r2SCAN with HSE06 band edges gives a Ti atom occupying an Al lattice site in delafossite silver aluminum oxide (R3̄m, no. 166) (remark: further charges may be stable) an emission width at 300 K (hole capture at charge 0) of 0.43 eV.
r2SCAN with spin–orbit coupling gives conduction-band electrons in Ga₅O₇(OH) (P6₃mc, no. 186) a highest power factor over relaxation time (300 K) of 2.2 ×10¹⁰ W/(m K² s), a highest power factor over relaxation time (600 K) of 6.0 ×10¹⁰ W/(m K² s) and a highest power factor over relaxation time (900 K) of 11 ×10¹⁰ W/(m K² s).
a dielectric-dependent hybrid with spin–orbit coupling gives LaGaO₃/KNbO₃, coherently strained to (001)-oriented KNbO₃ a hole barrier from the first layer into the second of -0.151 eV, a calculated first layer's gap of 5.442 eV and a calculated second layer's gap of 2.889 eV.
r2SCAN+rVV10 gives La₆Bi₂PTe₃ (C2/m, no. 12) a calculated band gap with spin-orbit coupling of 0.00 eV.
r2SCAN+rVV10 gives KCuSe₂ (Pmmm, no. 47) a density of 4.09 g/cm³, an energy above competing phases of 57 meV/atom, a cohesive energy of 3.26 eV/atom and a states at Fermi level of 0.23 per eV per atom.
HSE06 hybrid DFT gives a Br atom occupying a S lattice site in Y₅SnS₄ (I4/m, no. 87) (1/12 substitution) a density of states within about 0.4 eV of the Fermi level of 0.339 states/eV per atom.
r2SCAN+rVV10 gives a KCl(110) [Fm3̄m]/ZrGeTe₄(010) [Cmc2₁] stack a work of separation of 0.16 J/m², a shortest distance across of 3.18 Å and an interface dipole of -0.37 eV.
r2SCAN meta-GGA predicts that CuBS₂ (P2₁, no. 4) (remark: signs depend on the cell's orientation) has a piezoelectric stress coefficient (e14) of 0.20 C/m², a piezoelectric stress coefficient (e16) of -0.11 C/m², a piezoelectric stress coefficient (e21) of 0.10 C/m², a piezoelectric stress coefficient (e22) of -0.29 C/m², a piezoelectric stress coefficient (e23) of -0.75 C/m² and a piezoelectric stress coefficient (e25) of 0.34 C/m².
r2SCAN+SOC gives SrAgCuGe2 (I-4m2) (remark: doubtful: it includes the strain energy of another functional's geometry) a formation energy of -0.35 eV/atom.
PET-MAD-S 1.6 (machine-learned potential) gives Sc₂In₂S (R3̄m, no. 166) (uniaxially strained by -1.5% along [112̄0]) a volume of 22.1 Å³/atom.
r2SCAN+rVV10 predicts that Pm-3m FeRh(100) on P3121 Te(10-10) (remark: this method failed a lab check: work of separation) has a work of separation of 2.58 J/m².
r2SCAN meta-GGA predicts that CrB-type tantalum monoboride has a percent change of axes for 1 percent of volume (a) of 0.35, a percent change of axes for 1 percent of volume (b) of 0.33 and a percent change of axes for 1 percent of volume (c) of 0.32.
r2SCAN meta-GGA gives metacinnabar (mercuric sulfide) a shear modulus of 15 GPa and a Young's modulus of 40 GPa.
TASK gives MgAgAs-type TiPtGe ((110) in-plane biaxial strain of +2.4%) a hole mass (harmonic mean over directions) of 0.548 m_e.
HSE06 with spin–orbit coupling predicts that holes in the valence band of BaYAgTe₃ (Cmcm, no. 63) has a Seebeck coefficient at 600 K (doping 1e+18 per cm³) of 485 μV/K, a Seebeck coefficient at 600 K (doping 1e+19 per cm³) of 295 μV/K, a Seebeck coefficient at 600 K (doping 1e+20 per cm³) of 144 μV/K and a Seebeck coefficient at 600 K (doping 1e+21 per cm³) of 42 μV/K.
r2SCAN meta-GGA gives V₂Ni₅Ir₂ (P1̄, no. 2) a states at the Fermi level of 1.00 per eV per atom.